Calculated properties

- TlBaF5 (C2/c): r2SCAN+rVV10 atomic volume 14.5 Å^3/atom
- hexagonal BaPdAs (#187): TM calculated energy band gap 0.00 eV
- monoclinic LaNiAu (#14): r²SCAN real part of the dielectric constant at a wavelength of 633 nm -0.52, absorptive part ε<sub>2</sub> of the complex permittivity for 633 nm light 21
- erbium monosilicide–silicon (110) interface, with Be segregated at the interface: r2SCAN with HSE06 band edges (remark: this method failed its lab check; 4f levels left out) n-SBH 0.41 eV, p-SBH 0.71 eV